Task: estimate the r²SCAN result for LaY2Mg3Rh2Pt (Amm2) (remark: metallic, and in good metals electrons carry most of the heat).
Answer: Pugh's ductility index (B/G) 2.71, v_l 4.24 km s⁻¹, shear-wave speed c_s 2.11 km s⁻¹, v_m 2.37 km s⁻¹, Debye temperature (Θ_D) 254 K and κ_ph,min 0.61 W/(m K)